[r²SCAN] B4 Mg1 Mn1 in #55: site magnetic moment (max.) = 1.71 μ_B, μ_0M = 0.00 T, absolute spin polarisation at the Fermi level = 0.0 %, FM stabilisation energy against the most favourable competing order = -51 meV per magnetic atom
[r²SCAN] Eu2RhIr in Fm-3m: site magnetic moment (max.) = 6.59 μ_B, μ_0M = 1.79 T, absolute spin polarisation at the Fermi level = 64 %, FM stabilisation energy against the most favourable competing order = 27 meV per magnetic atom
[r²SCAN] Au1 Cs1 Sb1 in #194: site magnetic moment (max.) = 0.07 μ_B, μ_0M = 0.02 T, absolute spin polarisation at the Fermi level = 25 %, FM stabilisation energy against the most favourable competing order = 1 meV per magnetic atom
[r²SCAN+U] MnFeOF3 in P-1: site magnetic moment (max.) = 4.20 μ_B, μ_0M = 0.00 T, FM stabilisation energy against the most favourable competing order = -91 meV per magnetic atom